{"formula": "NiPtAl₂", "sg": "P4/mmm", "xc": "rVV10", "cell volume (Z = 1) [Å³]": 54.95, "volume per atom [Å³]": 13.74}
{"formula": "SeTe", "sg": "C2/m", "xc": "optPBE-vdW", "unit cell volume (8 atoms) [Å³]": 256.3, "volume per atom [Å³]": 32.03}
{"formula": "Li₂Mn₃F₁₂", "sg": "Cmm2", "xc": "r²SCAN+U", "cell volume (34 atoms) [Å³]": 390.0, "volume per atom [Å³]": 11.47}
{"formula": "Ir₅RhPt₂Al₈", "sg": "Fmmm", "xc": "r²SCAN", "cell volume V [Å³]": 874.6, "number of formula units Z": 4}
{"formula": "LiGaGe₂Si₅As₂", "sg": "Cm", "xc": "r²SCAN+rVV10", "unit cell volume (Z = 6) [Å³]": 1367}
{"formula": "AlSiCN", "sg": "P3m1", "xc": "r²SCAN", "cell volume (8 atoms) [Å³]": 83.12}
{"formula": "Sc2AlInN4", "sg": "Pm", "xc": "PET-OMAD-S (machine-learned potential)", "unit cell volume (8 atoms) [Å³]": 107.5}
{"formula": "SrMgCl₄", "sg": "Cmc2₁", "xc": "GGA-PBE", "conventional cell volume (24 atoms) [Å³]": 625.5}
{"formula": "LiY₂Pt", "sg": "Fm-3m", "xc": "SevenNet-0 (machine-learned potential)", "unit-cell volume (16 atoms) [Å³]": 352.1}
{"formula": "SnHfMoSe₆", "sg": "P3m1", "xc": "r²SCAN+rVV10", "unit cell volume [Å³]": 215.5, "number of formula units Z": 1}
{"formula": "Nb2TeSe3", "sg": "P-6m2", "xc": "r²SCAN+rVV10", "unit cell volume [Å³]": 285.4, "number of formula units Z": 2}
{"formula": "TaPt₃", "sg": "Fmmm", "xc": "vdW-DF2", "cell volume V [Å³]": 276.8, "number of atoms in the cell": 16, "volume per atom [Å³]": 17.30}